DFT results

- O12 Sr3 Tc4 in R-3m, rhombohedral: r2SCAN meta-GGA density 5.91 g/cm³, energy above competing phases 32 meV/atom, cohesive energy 5.62 eV/atom, states at Fermi level 0.39 per eV per atom
- single-layer Bi₂Te₃ in contact with Pt(100): r²SCAN+rVV10 (remark: the sheet didn't stay whole) unrelaxed work of separation 2.593 J/m², spacing 2.076 Å, work function of the contact 5.808 eV, change of vacuum level on adding the sheet -1.161 eV
- Nb1 W5(001) surface in Cmmm, orthorhombic, 3 W termination above NbW₂: r2SCAN meta-GGA work function 4.79 eV
- C₈H₁₄Cl₂Cu₂N₄S₂ in P2₁/c, monoclinic: r²SCAN+rVV10 quadrupole coupling size (S) 29.1 MHz, highest NQR line (S) 15.1 MHz, field gradient Vzz (Cl) 5.72 ×10²¹ V/m², field gradient's asymmetry (Cl) 0.65, quadrupole coupling size (Cl) 11.3 MHz, highest NQR line (Cl) 6.03 MHz
- Rh1 Se6 Ti2 in C2/m, monoclinic: r²SCAN+rVV10 colour CIELAB (L*) 70, colour CIELAB (a*) -2, colour CIELAB (b*) 2, colour CIELAB (C*) 3
- hafnium(IV) silicate in I4₁/amd, tetragonal, complex formed by lanthanum replacing hafnium and yttrium replacing hafnium (La_Hf–Y_Hf): HSE06 hybrid DFT (remark: a lower state of La_Hf–Y_Hf(+1) may be missing) transition level above valence band (+1/0) 0.24 eV, transition level below conduction band (+1/0) 7.00 eV
- Cd1 Na2 S4 Sn1 in I-4, tetragonal: r²SCAN+rVV10 electron mass (in the ab plane) 0.34 m_e, electron mass (along c) 0.33 m_e
- BeCr2Se4 in Fd-3m: r2SCAN meta-GGA distance to the next valence band of its spin 0.00 eV
- weberite-type La₃TaO₇: r2SCAN meta-GGA (remark: has imaginary modes) static permittivity 63.7
- Fe2 Mg1 Sr1 in P4/nmm, tetragonal: r2SCAN meta-GGA largest atomic moment 2.86 μB, size of the spin polarisation at Fermi level 30 %
- In1 Ir4 Ti5 in P4/mmm, tetragonal: r2SCAN meta-GGA energy of formation -0.81 eV per atom
- Cu3 La4 Ni1 in Pm, monoclinic: r2SCAN meta-GGA reflectance (450 nm) 52 %, reflectance (550 nm) 58 %, reflectance (633 nm) 62 %, reflectance (650 nm) 63 %
- C1 Ge2 Mn2 Sc2 in C2/m, monoclinic: r2SCAN meta-GGA shear modulus 61.9 GPa, Young's modulus 155 GPa, Poisson ratio 0.25, density 5.54 g/cm³, hydrostatic bulk modulus 103 GPa, universal anisotropy index 0.44
- Cl6 Hg2 Na1 U1 in Fm-3m, cubic: r²SCAN+U net moment 0.10 μB per atom
- La4Ga in P-421c: r2SCAN meta-GGA mean Bader basin volume (La) 33.6 Å³, mean Bader basin volume (Ga) 33.4 Å³
- Ca1 F7 Nb1 in P2₁/m, monoclinic, at 300 K: r2SCAN meta-GGA lattice thermal conductivity within one 100 nm grain (a) 1.2 W/(m K), lattice thermal conductivity within one 100 nm grain (b) 1.1 W/(m K), lattice thermal conductivity within one 100 nm grain (c) 1.2 W/(m K)
- Rb2 Se2 Te1 in Cmc2₁, orthorhombic: r²SCAN+rVV10 and r²SCAN (remark: signs depend on the cell's orientation) piezoelectric stress coefficient (e15) 0.47 C/m², piezoelectric stress coefficient (e24) -0.02 C/m², piezoelectric stress coefficient (e31) 0.49 C/m², piezoelectric stress coefficient (e32) 0.15 C/m², piezoelectric stress coefficient (e33) 0.55 C/m²
- As1 Hg1 Na1 O4 in Cmcm, orthorhombic: r2SCAN meta-GGA energy above hull 0.0 meV/atom, cohesive energy 3.58 eV/atom, density 6.24 g/cm³, formation energy with spin-orbit coupling -1.326 eV/atom
- Ba2 In1 O6 Pt1 in R-3m, rhombohedral: r2SCAN meta-GGA Curie temperature 148 K, mean field temperature 203 K, Curie Weiss temperature 200 K, magnon bandwidth 144 meV
- Ag2CuMgCl6 in P1: r2SCAN meta-GGA electron mass (at 12° from [1−11]) 8.2 m_e
- Ru2BeGe in Fm-3m: G0W0 from HSE06 with spin-orbit coupling margin of the class by G0W0 3.12 eV
- YAg2InO4 in P-3m1, at 600 K: r2SCAN meta-GGA frequency below which heat is carried (50%) 77 cm-1, frequency below which heat is carried (90%) 217 cm-1
- Cu1 I6 U1 in C2, monoclinic: r²SCAN+U+rVV10 calculated band gap 0.87 eV
- barium ethanedioate in P-1, triclinic: r2SCAN meta-GGA electron density of states mass 5.7 m_e, effective density of conduction states at 300 K 3.4e+20 per cm³, distance to the next conduction band 0.12 eV, hole mass 3.3 m_e, hole density of states mass 6.5 m_e, effective density of valence states at 300 K 4.2e+20 per cm³
- In1 Ni2 Pt1 Sc4 in R-3m, rhombohedral: MACE-MPA-0 (machine-learned potential) shear modulus (Hill average) 31.24 GPa, Young's modulus (Hill average) 84.22 GPa, elastic constant C11 147.3 GPa, elastic constant C12 71.41 GPa, elastic constant C13 62.59 GPa, elastic constant C33 143.2 GPa
- AgFeSe2 in I-42d, on the lattice of AgFeS2: HSE06 hybrid DFT (remark: without LO-TO splitting) top optical phonon 316 cm⁻¹
- SmFe4Al8 in I4/mmm: r2SCAN meta-GGA reflectance (450 nm) 47 %, reflectance (550 nm) 47 %, reflectance (633 nm) 52 %, reflectance (650 nm) 53 %
- sapphire (aluminum(III) oxide), complex formed by zinc replacing aluminum and a copper interstitial defect (Zn_Al–Cuᵢ): HSE06 hybrid DFT (remark: Zn_Al–Cu_i can rearrange into a lower defect) binding energy (positive if they attract) (Zn_Al(-1) + Cu_i(+2) → Zn_Al–Cu_i(+1)) 1.14 eV, binding energy (positive if they attract) (Zn_Al(-1) + Cu_i(+1) → Zn_Al–Cu_i(0)) 0.76 eV
- Al4 Se7 Sr1 in Pmn2₁, orthorhombic: r²SCAN+rVV10 nearest neighbours (Al–Se) 2.35 Å, nearest neighbours (Sr–Se) 3.19 Å
- MgTiPdIn in P4mm: r2SCAN meta-GGA wavelength (dip in reflectance) 520 nm, reflectance (dip in reflectance) 50 %
- Bi1 La4 N1 Se2 in Cmcm, orthorhombic: r²SCAN+rVV10 nearest neighbours (La–N) 2.29 Å, nearest neighbours (La–Se) 3.02 Å, nearest neighbours (La–Bi) 3.37 Å
- Cr1 Cu1 O12 V4 in C2, monoclinic: r²SCAN+U bulk over shear modulus 2.19, longitudinal sound speed 5.75 km/s, transverse sound speed 3.06 km/s, mean sound speed 3.42 km/s, Debye temperature 432 K, minimum lattice thermal conductivity 1.2 W/(m K)